orthorhombic Ca2 Sb2 Zn1 in #36 by r2SCAN+rVV10 → shear modulus 24.8 GPa, Young's modulus 61.6 GPa, Poisson ratio 0.24, density 4.66 g/cm³, hydrostatic bulk modulus 35.3 GPa, universal anisotropy index 1.5
monoclinic Ba1 Ge1 O5 Ti1 in #15, valence-band holes by r2SCAN + SOC → Seebeck coefficient at 300 K (doping 1e+18 per cm³) 772 μV/K, Seebeck coefficient at 300 K (doping 1e+19 per cm³) 574 μV/K, Seebeck coefficient at 300 K (doping 1e+20 per cm³) 376 μV/K, Seebeck coefficient at 300 K (doping 1e+21 per cm³) 184 μV/K
orthorhombic Mg2 N4 Sr1 W1 in #31, valence-band holes by HSE06 + SOC → highest power factor over relaxation time (300 K) 22 ×10¹⁰ W/(m K² s), highest power factor over relaxation time (600 K) 41 ×10¹⁰ W/(m K² s), highest power factor over relaxation time (900 K) 45 ×10¹⁰ W/(m K² s)
monoclinic As1 Ba6 Cl3 Se2 in #12 by HSE06 → calculated band gap 0.00 eV
Nb4InGaB2 in P-6m2, Ge substituting for Ga, 1 in 4 by HISS → density of states within about 0.4 eV of the Fermi level 0.254 states/eV per atom
hexagonal Au2 Pd1 Zn3 Zr3 in #189 by PBEsol (remark: without LO-TO splitting) → highest zone-center phonon frequency 215 cm-1
HfTi3Mn4 in P4/mmm by r2SCAN → unscreened plasma energy of free electrons 5.49 eV, least unscreened plasma energy over polarisations 5.42 eV, lowest plasmon 17.16 eV, sunlight absorbed by an opaque piece 42 %, daylight through a 10 nm film 39 %, width of hyperbolic range 0.00 eV
cubic Bi1 Co4 In4 Sb3 in #215 by AM05 → formation energy -0.02 eV/atom
rhombohedral Cl6 Eu1 K1 Rb2 in #166 by HSE06 → calculated least direct gap 2.72 eV
orthorhombic Cl9 Cs5 Nb2 S4 in #71 by HSE06 → calculated band gap 2.69 eV
orthorhombic Cs1 Hg2 Te4 Tl1 in #23 by DD-r2SCANH → calculated band gap 1.82 eV
monoclinic Hg3 S3 Se1 Zn1 in #6 by TASK → hole mass (harmonic mean over directions) 0.260 m_e